First-principles data

V2AuAl in #123 by DFT (r2SCAN) => magnetic moment 0.00 μB/formula unit
Cs2MgMnF6 in #160 by r2SCAN+U => magnetic moment 0.00 μB/formula unit
Zn3O2Se in #189 by r2SCAN+rVV10 => magnetic moment 0.00 μB/formula unit
calcium fluoride phosphate in #176 by DFT (r2SCAN) => magnetic moment 0.00 μB/formula unit
MnCdSe2 in #166 by WC (remark: another spin order may be lower) => magnetic moment 2.52 μB/formula unit
barium thiosilicate in #62 by r2SCAN+rVV10 => magnetic moment 0.00 μB/formula unit
Nb4Fe4BeAl15 in #115 by DFT (r2SCAN) => magnetic moment 0.00 μB/formula unit
YV2Fe4Si6 in #63 by DFT-PBE => magnetic moment 0.00 μB/formula unit
KCo2F6 in #11 by r2SCAN+U => magnetic moment 1.00 μB/formula unit
Ba4Cd3Sn in #166 by DFT (r2SCAN) => magnetic moment 0.00 μB/formula unit
AgCdCr2O8 in #12 by r2SCAN+U => magnetic moment 0.00 μB/formula unit
Na2Mg3Zn3Be4Sc2Se14 in #6 by HSEsol => magnetic moment 0.00 μB/formula unit